- WAl5 [R32, No. 155]: DFT-PBEsol volume of the conventional unit cell (hexagonal axes) 272.9 Å³, number of formula units Z 3
- TiPtTe4 [P-3m1, No. 164]: DFT (LDA) volume of the conventional unit cell (Z = 1) 147.4 Å³, volume per atom 24.57 Å³